Simulation summary

With r2SCAN meta-GGA, we obtain for Ca2Mg12Al7 in P-3 a maximum ρλ over the transport axes of 20.4 ×10⁻¹⁶ Ω m².